DFT results

AgInSeS in Cc by r2SCAN+rVV10 -> hole mass 24° off the ab-plane normal 0.35 m_0, m_h at 24° to [100] 0.99 m_0, hole effective mass along the b axis 1.0 m_0
ZnSb(001)/6H SiC(101̄0) interface by r2SCAN+rVV10 -> closest atomic contact across the interface 2.00 Å
Y4NiBi in P21/m by r²SCAN -> V/N 27.7 Å^3/atom
Ca₃Cu₂ in P3̄m1, no. 164 by PET-MAD-S 1.6 (machine-learned potential) -> lowest Γ-point phonon frequency excluding acoustic modes (imaginary reported as negative) 75.78 cm-1
Ag₂InAlSe₄ in I4̄, no. 82 by r²SCAN -> crystal density 5.31 g/cm³, energy relative to competing phases 1 meV per atom, E_coh 3.37 eV per atom
Sc₄BiS₂ in Cmcm, no. 63 by r²SCAN -> bulk modulus K 88 GPa
A-type La₂O₃ by r²SCAN -> high-frequency dielectric constant 4.45, lattice contribution to the static dielectric constant 21.7, refractive index n 2.11, refractive index anisotropy (Δn) 0.028, normal-incidence reflectivity from ε_∞ 0.127, clamped-ion polarisability 10.5 Å³ per formula unit [measured: electronic permittivity = 4 (from refractive index squared), refractive index = 1.89 (at 2000 nm)]
SrCo₆O₁₁ in P6₃/mmc, no. 194 by r2SCAN+U -> bulk modulus K 196 GPa
Ti₃Pd₂In₃ in P6̄2m, no. 189 by r²SCAN -> shear modulus G 56.2 GPa, modulus of elasticity in tension 146 GPa, Poisson's ratio (μ) 0.30, crystal density 8.03 g/cm³, bulk modulus under hydrostatic loading 119 GPa, A_U 0.01
HfFe₄Cu in F4̄3m, no. 216 by r²SCAN -> absorption cross section per unit volume of a small sphere in water from 400 to 700 nm 16 μm²/μm³, absorption cross section per unit volume of a small sphere in water from 700 to 1350 nm 4.0 μm²/μm³
Zr₂Nb in P4/nmm, no. 129 by r²SCAN -> average Bader volume per Zr atom 21.9 Å^3, average Bader volume per Nb atom 20.7 Å^3
Ba₃InAl₂O₈ in C2/m, no. 12 by r²SCAN -> width of the fully spin-polarized energy window below the VBM 0.03 eV, CBM offset between the two spin channels 3.14 eV
RbNpVO₆ in C2, no. 5 by r2SCAN+U -> V–O nearest-neighbor distance 1.70 Å, Np–O nearest-neighbor distance 1.78 Å, Rb–O nearest-neighbor distance 2.92 Å
LaIrAs in I4₁md, no. 109 by r²SCAN -> lanthanum electric field gradient (V_zz) 2.38 ×10²¹ V/m², (V_xx − V_yy)/V_zz at the La site 0.60, modulus of the lanthanum nuclear quadrupole coupling e²Qq/h 11.9 MHz, frequency of the uppermost La NQR line 2.45 MHz, arsenic electric field gradient (V_zz) -1.98 ×10²¹ V/m², (V_xx − V_yy)/V_zz at the As site 0.04
Ruddlesden-Popper Ba2SnO4 in I4/mmm, +4.5% shear strain between [001] and [100] by r²SCAN -> lowest Γ-point phonon frequency excluding acoustic modes (imaginary reported as negative) 90.19 cm-1
Hf6VZn5 in Cmmm by r²SCAN -> computed energy gap 0.00 eV
Sn₄GeTe₄Se in R3m, no. 160 by r2SCAN+rVV10 -> n-type DOS effective mass 0.75 m_0, conduction-band effective DOS at 300 K 1.6e+19 cm⁻³, E_CB2 − E_CB1 0.26 eV, effective hole mass 0.34 m_0, density of states effective mass of holes 0.58 m_0, effective density of states for holes at T = 300 K 1.1e+19 cm⁻³
CsIn₃Br₈ in P3̄m1, no. 164 by r2SCAN+rVV10 -> splitting of the top two valence bands 0.76 eV
Li₂MnV(PO₄)₂(OH)₂ in P1̄, no. 2 by r2SCAN+U -> maximum local spin magnetic moment μ_spin within a sphere 3.42 μ_B
Ni2Cu2Zn in C2/m by r²SCAN -> bulk modulus K 178 GPa
La₂Ti₄O₁₁ in P6₃, no. 173 by r²SCAN -> bulk modulus K 145 GPa
NdPd₂O₄ in I4₁/a, no. 88 by r²SCAN (remark: 4f levels left out) -> computed energy gap 0.00 eV
Tm₃B₅O₁₂ in Pmna, no. 53, Tm self-interstitial, in the growth environment that most promotes this defect by r2SCAN with HSE06 band edges -> energy of formation for net charge -3 with the electron chemical potential at the VBM 31.59 eV
Tb6CrTe2 in P-62m by r²SCAN -> bulk modulus K 57 GPa
Sr₆CaZr(BO₃)₆ in R3̄, no. 148, 300 K by r²SCAN -> single-grain lattice thermal conductivity κ_l (a axis, 100 nm grain) 1.1 W/m-K, intragrain lattice thermal conductivity along b for a grain size of 100 nm 1.1 W/m-K, grain-interior phonon thermal conductivity parallel to c at 100 nm grain size 1.4 W/m-K
Gd(SH)2Br in P21/m by r2SCAN+rVV10 -> avg. spin mag. moment per Gd (own + induced) 7 μ_B
CsMnRuCl₆ in P312, no. 149 by HSE06 -> computed energy gap 2.00 eV
SrSbSe₃ in P2₁2₁2₁, no. 19 by r2SCAN+rVV10 shifted to the HSE06 gap -> computed onset–gap separation (E_onset − E_gap) 0.29 eV, direct absorption edge (α = 10 μm⁻¹) 1.60 eV, direct absorption coefficient at 589 nm 23 per μm, ideal solar conversion efficiency of a 0.5 micron thick PV cell without phonon-assisted absorption 23.6 %
CeAuCd in P6̄2m, no. 189 by r²SCAN -> Fermi-level density of states g(E_F) in the presence of SOC 1.56 per eV per atom
MgCo5Ga4 in P4/mmm by r²SCAN -> formation enthalpy -0.12 eV per atom
V₃MoMn₂ in P4/mmm, no. 123 by r²SCAN -> L* value 80, CIE a* 1, CIELAB yellow-blue coordinate b* 3, CIELAB chroma C* 4
SrSi2B2O8 in Pnma by r²SCAN -> bulk-to-shear modulus ratio 1.57, longitudinal wave speed c_L 7.33 km s⁻¹, shear wave velocity 4.31 km s⁻¹, Debye-averaged speed of sound 4.78 km s⁻¹, Debye characteristic temperature 637 K, minimum phonon thermal conductivity 1.8 W/m-K